Simulation summary

1. YZr₄O₁₀ in I4/m, tetragonal: GGA-PBEsol density of states N(E) averaged over approximately EF ± 0.4 eV 0.511 states/eV per atom
2. Mn₂B (dimanganese boride) in Fddd, orthorhombic: TPSS density of states N(E) averaged over approximately EF ± 0.4 eV 0.984 states/eV per atom
3. ordered Ta₀.₈Nb₀.₂Se₂ in Cm, monoclinic: BEEF-vdW density of states N(E) averaged over approximately EF ± 0.4 eV 0.635 states/eV per atom
4. Nb₃V₈Mo in P3m1, trigonal: GGA-PBEsol density of states N(E) averaged over approximately EF ± 0.4 eV 0.881 states/eV per atom